DFT results

Cd3Zn2S4Se (space group R3m), -1.5% uniaxial strain along [11-20] | hybrid DFT (HSE06) | frequency of the lowest Γ-point optical mode (negative values denote imaginary frequencies): 28.67 cm^-1
tetragonal Cs<sub>2</sub>Mg<sub>2</sub>PAs (space group P4mm) | PET-MAD-S 1.6 (machine-learned potential) | frequency of the lowest Γ-point optical mode (negative values denote imaginary frequencies): 59.60 cm^-1 | isotropic average of the lattice thermal conductivity tensor at 300 K: 2.206 W/m-K | κ<sub>ph</sub>(300 K) perpendicular to the c axis: 2.872 W/m-K | lattice contribution to the c-axis thermal conductivity at 300 K: 0.875 W/m-K | average lattice thermal conductivity of the isotopically pure crystal at 300 K: 2.229 W/m-K
rhombohedral TiTa<sub>4</sub> (space group R-3m), ε<sub>biax</sub> = -1.2% in the (0001) plane | hybrid DFT (HSE06) | frequency of the lowest Γ-point optical mode (negative values denote imaginary frequencies): 79.33 cm^-1
TiTaAl4 (space group Amm2) | SevenNet-l3i5 (machine-learned potential) | frequency of the lowest Γ-point optical mode (negative values denote imaginary frequencies): 137.6 cm^-1
orthorhombic Ni<sub>2</sub>Al (space group Cmc2<sub>1</sub>), at 2.5 gigapascals | DFT (PBEsol) | frequency of the lowest Γ-point optical mode (negative values denote imaginary frequencies): 83.65 cm^-1
monoclinic SrV<sub>2</sub>O<sub>6</sub> (space group C2/m) | DFT (PBEsol) | frequency of the lowest Γ-point optical mode (negative values denote imaginary frequencies): 69.36 cm^-1 | mean clamped-ion dielectric constant: 3.627 | mean long-wavelength refractive index: 1.905
monoclinic PbBrI (space group P2<sub>1</sub>/m) | rVV10 | frequency of the lowest Γ-point optical mode (negative values denote imaginary frequencies): 16.40 cm^-1
trigonal RbInMo<sub>2</sub>O<sub>8</sub> (space group P-3m1) | SevenNet-0 (machine-learned potential) | frequency of the lowest Γ-point optical mode (negative values denote imaginary frequencies): -44.61 cm^-1